First-principles data

We ran r2SCAN meta-GGA on PaPu2O8 [P1] and found that its unit cell volume (11 atoms) is 177.1 Å³.